Computed values

Formula, Symmetry, Method, Intraband plasma frequency [eV], rms electron group velocity at E_F [×10⁵ m/s], ρ_0 × λ [×10⁻¹⁶ Ω m²], "ħω_p,min [eV]", Largest principal plasma frequency [eV], Resistivity scaling figure of merit ρλ for the best axis [×10⁻¹⁶ Ω m²]
Sr2Mg3Zn2, C2/m, DFT-r2SCAN, 4.48, 5.67, 15.7, 3.32, 5.23, 12.4
ZnTi₄GeN₂, P6̄m2, DFT-r2SCAN, 3.51, 3.52, 15.0, 1.74, 4.12, 11.2
AuPtMgBa₂, P4/nmm, DFT-r2SCAN, 3.06, 4.22, 25.2, 1.55, 3.59, 19.0
AuCuHf, I4mm, DFT-r2SCAN, 3.37, 4.75, 21.8, 2.86, 3.59, 19.5
AlPt₅Sc₆, P2/m, DFT-r2SCAN, 4.59, 5.00, 12.5, 4.32, 4.72, 11.7
Al₅RhY, P4/mmm, DFT-r2SCAN, 4.93, 7.98, 16.9, 3.77, 5.41, 14.2
GaCu₂Se₂S, Cc, DFT-r2SCAN, 2.65, 3.27, 24.9, 2.34, 2.96, 19.2
CuPt₄Sc₅, P4/mmm, DFT-r2SCAN, 5.64, 6.28, 10.3, 3.30, 6.51, 7.99
Al₂AgPd, P4/mmm, DFT-r2SCAN, 7.47, 12.7, 11.3, 7.45, 7.48, 11.1
La₂CaSiN, P4/mmm, DFT-r2SCAN, 3.36, 4.94, 22.0, 3.27, 3.41, 21.2
Co₃YLa₇, P3m1, DFT-r2SCAN, 2.46, 2.51, 22.7, 1.95, 2.68, 19.3
CoCr₃N, Cmcm, DFT-r2SCAN, 1.56, 1.25, 28.2, 1.21, 2.01, 19.3
PtRu, Pmmn, DFT-r2SCAN, 7.04, 5.68, 6.06, 5.48, 7.82, 4.82
CuMg₂Sc, I4/mmm, DFT-r2SCAN, 4.71, 4.82, 11.3, 4.65, 4.75, 11.2
Ag₃Ca₄Si, R3̄m, DFT-r2SCAN, 3.97, 5.81, 20.1, 3.81, 4.05, 19.0
Bi₂Sn₃In₈, C2/m, DFT-r2SCAN, 5.42, 8.24, 14.7, 5.12, 5.56, 14.2
GaSc₂As, Cmcm, DFT-r2SCAN, 2.83, 3.74, 25.6, 1.50, 3.45, 17.9
CaPd2In5, Immm, DFT-r2SCAN, 4.96, 8.54, 17.9, 4.52, 5.50, 14.9
Ti5CoPd4, Pmm2, DFT-r2SCAN, 3.19, 2.58, 13.7, 2.67, 3.79, 9.93
Ag₂Pd₁₅Y₂, R3̄m, DFT-r2SCAN, 3.58, 2.79, 13.4, 3.54, 3.60, 12.8
GaNi₇Si₂, I4/mmm, DFT-r2SCAN, 3.61, 4.17, 16.9, 3.44, 3.92, 13.6
GaZn₈Pt₆, R3̄, DFT-r2SCAN, 5.84, 7.82, 11.9, 5.52, 6.00, 11.4
MnCaP₂, Pnma, DFT-r2SCAN, 0.96, 3.66, 290, 0.20, 1.48, 150
SnFe₃Sc₂, P6₃/mmc, DFT-r2SCAN, 1.32, 1.75, 51.0, 1.29, 1.38, 45.1
Al₈MgSr₃, R3m, DFT-r2SCAN, 5.03, 6.82, 13.7, 4.63, 5.22, 12.7
Al₂Pt₂MgCa, P3̄m1, DFT-r2SCAN, 5.80, 7.84, 12.2, 4.23, 6.44, 10.4
Pt₆NbMg, P4/mmm, DFT-r2SCAN, 3.36, 3.73, 18.6, 3.10, 3.48, 17.7
In₂BaGe₂, P3̄m1, DFT-r2SCAN, 1.65, 5.97, 116, 1.13, 1.85, 98.3
MnHfB₄, P6/mmm, DFT-r2SCAN, 2.96, 4.91, 29.7, 2.22, 3.26, 24.5
La3NiGa3Ge2, P-62m, DFT-r2SCAN, 2.89, 3.80, 23.7, 2.85, 2.97, 20.9
Al₃Au₆Sr, P1, DFT-r2SCAN, 3.92, 6.29, 21.4, 3.63, 4.11, 19.8
Co7B3, P63mc, DFT-r2SCAN, 3.21, 2.81, 17.1, 2.67, 4.07, 12.0